r2SCAN run on Sr2LaSbO6 in P21/c finished: m_e* at 5° from the ab-plane normal = 0.62 mₑ, effective mass of electrons along the crystallographic b axis = 0.77 mₑ, conduction-band effective mass at 5° from the a axis = 0.80 mₑ
r2SCAN run on TbZnPO in R-3m finished: m_n* parallel to the (001) plane = 0.71 mₑ, conduction-band effective mass along c = 1.3 mₑ
r²SCAN+rVV10 run on tetragonal Cs4CuNaO2Se in P4/mmm finished: m_n* parallel to the (001) plane = 0.55 mₑ, conduction-band effective mass along c = 0.35 mₑ
r²SCAN+rVV10 run on Ca6AsN2I3 in C2/m finished: conduction-band effective mass at 13° from [10−1] = 0.55 mₑ, conduction-band effective mass at 6° from [101] = 0.63 mₑ, effective mass of electrons along the crystallographic b axis = 0.67 mₑ
r²SCAN+rVV10 run on monoclinic C12H8Cl2MnN4 in P21/c finished: electron mass parallel to the a-axis = 2.4 mₑ, effective mass of electrons along the crystallographic b axis = 6.0 mₑ, conduction-band effective mass along c = 33 mₑ
r²SCAN+rVV10 run on C14H34N4O4 in P-1 finished: conduction-band effective mass at 7° from the a axis = 1.2 mₑ, conduction-band effective mass at 10° from [01−1] = 5.1 mₑ, conduction-band effective mass at 22° from [1−1−1] = 11 mₑ
r2SCAN run on BiSbO4 in P21/c finished: electron effective mass along [101] = 0.37 mₑ, effective mass of electrons along the crystallographic b axis = 0.38 mₑ, electron effective mass along [10−1] = 0.46 mₑ
r²SCAN+rVV10 run on monoclinic CaK2PaS4 in P2/m finished: conduction-band effective mass at 2° from [101] = 2.5 mₑ, effective mass of electrons along the crystallographic b axis = 3.5 mₑ, conduction-band effective mass at 2° from [10−1] = 12 mₑ
r²SCAN+rVV10 run on trigonal As2BaCa2 in P-3m1 finished: m_n* parallel to the (001) plane = 0.53 mₑ, conduction-band effective mass along c = 0.85 mₑ
r²SCAN+rVV10 run on K2Mg(CO3)2·4H2O in P21/c finished: electron effective mass along [10−1] = 0.54 mₑ, effective mass of electrons along the crystallographic b axis = 0.62 mₑ, effective mass of conduction electrons along a direction inclined 23° to the reciprocal lattice vector a* = 0.63 mₑ
r²SCAN+rVV10 run on Cr2Se2ICl in Pmm2 finished: effective mass of electrons along the crystallographic b axis = 0.21 mₑ, electron mass parallel to the a-axis = 8.9 mₑ, conduction-band effective mass along c = 15 mₑ
r2SCAN run on rhombohedral Mg3O6Te in R3 finished: m_n* parallel to the (001) plane = 0.49 mₑ, conduction-band effective mass along c = 0.47 mₑ
r²SCAN+rVV10 run on triclinic C24H38N4NiO4P2S4 in P-1 finished: conduction-band effective mass at 2° from [11−1] = 3.1 mₑ, conduction-band effective mass at 24° from [1−10] = 45 mₑ
r²SCAN+rVV10 run on PSe3Cl in P21 finished: electron effective mass along [101] = 0.45 mₑ, effective mass of electrons along the crystallographic b axis = 1.1 mₑ, electron effective mass along [10−1] = 2.3 mₑ
r²SCAN+U run on monoclinic CoMgO6Si2 in C2/c finished: conduction-band effective mass along c = 37 mₑ
r2SCAN run on trigonal CaCu2S2 in P-3m1 finished: m_n* parallel to the (001) plane = 0.25 mₑ, conduction-band effective mass along c = 0.21 mₑ
r²SCAN+rVV10 run on SrLa2Se4 in I-42d finished: m_n* parallel to the (001) plane = 0.92 mₑ, conduction-band effective mass along c = 0.58 mₑ
r²SCAN+rVV10 run on KNa2PSe4 in P-421c finished: m_n* parallel to the (001) plane = 0.67 mₑ, conduction-band effective mass along c = 0.52 mₑ
r2SCAN run on rhombohedral N8Pa3Rb3U in R-3m finished: m_n* parallel to the (001) plane = 6.9 mₑ, conduction-band effective mass along c = 2.9 mₑ
r²SCAN+U run on monoclinic Cr3Fe2O12 in P21/c finished: effective mass of conduction electrons along a direction inclined 19° to the reciprocal lattice vector a* = 15 mₑ, effective mass of electrons along the crystallographic b axis = 18 mₑ, effective mass m_n* for electrons 19° away from the c axis = 42 mₑ
r2SCAN run on tetragonal EuH2O4Si in I-42d finished: m_n* parallel to the (001) plane = 0.43 mₑ, conduction-band effective mass along c = 0.47 mₑ
r²SCAN+rVV10 run on monoclinic Br3NP2Sr6 in C2/m finished: conduction-band effective mass at 11° from [10−1] = 0.50 mₑ, conduction-band effective mass at 8° from [101] = 0.54 mₑ, effective mass of electrons along the crystallographic b axis = 0.60 mₑ
r2SCAN run on monoclinic LaLi3Pu2S6 in C2/m finished: effective mass of electrons along the crystallographic b axis = 12 mₑ
r²SCAN+U run on monoclinic Ca5Mn7O24Sr3Ti in Cm finished: conduction-band effective mass along c = 0.35 mₑ, electron mass parallel to the a-axis = 0.67 mₑ, effective mass of electrons along the crystallographic b axis = 0.67 mₑ